intermetallic V2CoRh (P4/mmm) was studied in r2SCAN, where its energy above the ground-state hull equals 87 meV/atom, its atomization energy per atom equals 5.09 eV per atom, its density of states at the Fermi level equals 1.01 per eV per atom, its unrenormalised electronic heat capacity coefficient equals 9.52 mJ/(mol K²) and its volumetric mass density equals 8.70 g cm⁻³. intermetallic Co4Pd3 (I4/mmm) was studied in r2SCAN, where its energy above the ground-state hull equals 46 meV/atom, its atomization energy per atom equals 4.43 eV per atom, its density of states at the Fermi level equals 0.77 per eV per atom, its unrenormalised electronic heat capacity coefficient equals 12.67 mJ/(mol K²) and its volumetric mass density equals 10.38 g cm⁻³. Within r2SCAN, intermetallic HfNi4Zn (F-43m) is found to have an energy above the ground-state hull of 21 meV/atom, an atomization energy per atom of 4.81 eV per atom, a density of states at the Fermi level of 0.69 per eV per atom, an unrenormalised electronic heat capacity coefficient of 9.78 mJ/(mol K²), a volumetric mass density of 10.64 g cm⁻³ and a DFT+SOC formation energy of -0.399 eV per atom. Within r2SCAN, SrPd2As (strontium palladium arsenide) (Pnma) is found to have an energy above the ground-state hull of 62 meV/atom, an atomization energy per atom of 4.04 eV per atom, a density of states at the Fermi level of 0.45 per eV per atom, an unrenormalised electronic heat capacity coefficient of 4.24 mJ/(mol K²) and a volumetric mass density of 7.79 g cm⁻³.